Simulation summary

* cubic Laves phase ZrFe2: r2SCAN+rVV10 total magnetic moment 3.34 μB per formula unit